Calculated properties

Within r²SCAN, lanthanum chromium iron carbide (LaCrFeC₂) in #119 is found to have an energy above the convex hull of 90 meV/atom, a cohesive energy of the solid of 5.58 eV atom⁻¹, a DOS at E_F of 0.44 per eV per atom, a γ_band of 5.15 mJ/(mol K²) and a volumetric mass density of 6.92 g/cm³.

palladium zinc silicide (Pd₈ZnSi₂) in #12 was studied in r²SCAN, where its energy above the convex hull equals 46 meV/atom, its cohesive energy of the solid equals 4.49 eV atom⁻¹, its DOS at E_F equals 0.37 per eV per atom, its γ_band equals 9.7 mJ/(mol K²) and its volumetric mass density equals 10.07 g/cm³.

Within r²SCAN, Ti₄FeCo₃ intermetallic in #123 is found to have an energy above the convex hull of 0.0 meV/atom, a cohesive energy of the solid of 5.07 eV atom⁻¹, a DOS at E_F of 0.53 per eV per atom, a γ_band of 9.92 mJ/(mol K²) and a volumetric mass density of 6.62 g/cm³.

Within r²SCAN, manganese palladium germanide (Mn₅Pd₆Ge) in #12 is found to have an energy above the convex hull of 37 meV/atom, a cohesive energy of the solid of 4.21 eV atom⁻¹, a DOS at E_F of 0.31 per eV per atom, a γ_band of 8.9 mJ/(mol K²) and a volumetric mass density of 9.23 g/cm³.